Crystal  Space group  Functional  Result
Li14MnN5  Cmmm  PBE0  cell volume V (40 atoms) 436.8 Å³
InGa3PBi3  Amm2  r2SCAN  cell volume V (Z = 2) 483.9 Å³; volume per atom 30.24 Å³
WRu3  P-6m2  r2SCAN  cell volume V 56.48 Å³; number of atoms in the cell 4
Ta4CN3H3  P-6m2  r2SCAN  cell volume V (11 atoms) 95.15 Å³
SrHN  I4mm  PET-OMAD-S (machine-learned potential)  cell volume V (6 atoms) 83.69 Å³
aluminium antimonide  F-43m  RPBE  cell volume V 247.9 Å³; number of atoms in the cell 8; volume per atom 30.98 Å³
Sc2Pb3Ge  Pm  PET-OMat-S (machine-learned potential)  cell volume V (Z = 1) 147.5 Å³
Hf2TiC3  I4/mmm  r2SCAN  cell volume V 141.4 Å³; number of atoms in the cell 12
Hf2ZrTiO8  Cmm2  SevenNet-0 (machine-learned potential)  cell volume V 296.5 Å³; number of formula units Z 2
Tl2Ba3I8  C2  r2SCAN+rVV10  cell volume V (26 atoms) 1119 Å³; volume per atom 43.05 Å³
dibismuth tritelluride  P-3c1  optB86b-vdW  cell volume V 2553 Å³; number of formula units Z 14
In3GaP4  Pm  PET-MAD-S 1.6+D3(BJ) (machine-learned potential)  cell volume V (8 atoms) 191.4 Å³
ScNbB3  Cmcm  r2SCAN  cell volume V (20 atoms) 210.3 Å³; volume per atom 10.52 Å³
TiVO4(NO3)  P63mc  r2SCAN+rVV10  cell volume V (Z = 2) 286.2 Å³
TiSi4C4Sn  Cm  PET-MAD-S 1.6 (machine-learned potential)  cell volume V 271.6 Å³; number of atoms in the cell 20
Be2Pb2BiSb3  C2  PBEsol  cell volume V (16 atoms) 468.5 Å³; volume per atom 29.28 Å³
Al4InP4Sb  I-4  r2SCAN  cell volume V 461.2 Å³; number of formula units Z 2
antimony arsenide  R-3m  r2SCAN+rVV10  cell volume V (hexagonal axes, Z = 12) 625.2 Å³
Rb2CuMnBr6  Pbam  r2SCAN+rVV10  cell volume V 566.0 Å³; number of formula units Z 2
Ba2TiSnO6  Amm2  PBEsol  cell volume V 269.5 Å³; number of formula units Z 2
Ba2EuAu2  P-3m1  PBE  cell volume V (5 atoms) 208.0 Å³
B2 MoW  Pm-3m  EAM (force field)  cell volume V (2 atoms) 31.80 Å³
TlBi7Sc8(BO3)16  R-3  r2SCANh  cell volume V (hexagonal axes) 2700 Å³; number of atoms in the cell 240
Ni2Ga2Ge  P-3m1  PBEsol  cell volume V (Z = 1) 68.19 Å³; volume per atom 13.64 Å³
HfCoB2  I-4m2  PBEsol  cell volume V 163.5 Å³; number of atoms in the cell 16
bilayer calcium ruthenate  Cmc21  r2SCAN  cell volume V 579.8 Å³; number of formula units Z 4; volume per atom 12.08 Å³
Pd8In2SnPbSb4  Cmmm  HSE06  cell volume V 655.6 Å³; number of formula units Z 2
FeGaO4  I41md  PBEsol  cell volume V 226.7 Å³; number of atoms in the cell 24
cubic caesium tin bromide  Pm-3m  PBEsol  cell volume V 193.7 Å³; number of atoms in the cell 5; volume per atom 38.74 Å³
LiY3As2Se2  R-3m  HSE06  cell volume V (hexagonal axes, Z = 3) 573.1 Å³
Sc2RuRh  Fm-3m  r2SCAN  cell volume V (Z = 4) 261.8 Å³
L21 VCo2Sn  -  PBEsol  cell volume V (16 atoms) 209.1 Å³